Calculated properties

In3GaSb4 in Pmm2
functional: RPBE
cell volume: 285.9 Å³
number of formula units Z: 1